Computed values

Formula; Symmetry; Case; Theory; Remark; Constant-volume heat capacity at 298 K (PBEsol, harmonic approximation) [J/(mol K)]; lab value
trigonal CoFe3Si4; P3; -; PBEsol, harmonic, at constant volume; -; 166.4; -
rhombohedral CaNi2Sm2; R-3m; element: Ca; PBEsol, harmonic, at constant volume; -; 120.0; -
tetragonal GeLi2PbS4; I-42m; -; PBEsol, harmonic, at constant volume; -; 177.6; -
rhombohedral SbSiTe3; R-3; element: Sb; PBEsol, harmonic, at constant volume; -; 118.0; -
D03-ordered triiron aluminide (Fe3Al); -; -; PBEsol, harmonic, at constant volume; -; 88.4; -
hcp iron (Fe); -; -; PBEsol, harmonic, at constant volume; relaxed again to a c axis 13% shorter than its try's; 21.8; Fe (Im-3m): heat capacity 25.2 J/(mol K) (Armco iron)
monoclinic NaNi3O6; C2/m; -; PBEsol, harmonic, at constant volume; -; 183; -
PbNb2O6; Pbcn; -; PBEsol, harmonic, at constant volume; -; 176.4; -
rhombohedral MgNiO6Pr2; R-3; element: Ni; PBEsol, harmonic, at constant volume; -; 193; -
orthorhombic CaO3V; -; element: O; PBEsol, harmonic, at constant volume; -; 96.5; -
orthorhombic BiO6Sr2V; Cmc21; -; PBEsol, harmonic, at constant volume; -; 200; -
cubic sodium fluoride (NaF); Pm-3m; -; PBEsol, harmonic, at constant volume; -; 46.0; NaF (Fm-3m): heat capacity 46.8 J/(mol K) (298 K)